{"compound": "InI", "space_group": "Cmcm", "system": "(010) surface", "method": "band alignment in G0W0 (on r²SCAN's bands)", "remark": "about 0.3 eV more on a face of like energy", "E_vac − E_VBM at the G0W0 level [eV]": 5.63, "E_vac − E_CBM (G0W0, most stable face) [eV]": 3.52}